Simulation summary

r2SCAN+rVV10 with HSE06 band edges gives BaZnO2(01-12) deposited on Ge(110) a ΔEv (BaZnO2 relative to Ge) of -3.18 eV and a ΔEc (BaZnO2 relative to Ge) of 0.127 eV.
PET-MAD-S 1.6 (machine-learned potential) predicts that BiBr3Sr3 [Pm-3m, #221] has a Voigt–Reuss–Hill shear modulus of 17.64 GPa, a Young's modulus (Voigt–Reuss–Hill average) of 43.63 GPa, an elastic tensor component C11 of 68.04 GPa, an elastic tensor component C12 of 7.41 GPa, an elastic tensor component C44 of 12.08 GPa and an isotropic Poisson ratio (VRH) of 0.237.